DFT results

DFT (PBEsol) predicts that rhombohedral Cd$_{3}$Sc$_{2}$O$_{6}$ in R3m, no. 160 has a cell volume V (hexagonal axes, Z = 3) of 467.9 Å³.
r2SCAN+rVV10 gives monoclinic Hg$_{2}$TeF$_{5}$ in Cm, no. 8 a cell volume V of 1731 Å³, a number of formula units Z of 12 and a volume per atom of 18.03 Å³.